According to DFT (r2SCAN), Mg2Ir3Zn (P63/mmc, no. 194) has a unit cell volume (12 atoms) of 191.9 Å³.

According to DFT (PBE), GaAlO3 (R3c) has a unit cell volume (hexagonal axes) of 281.6 Å³ and a number of formula units Z of 6.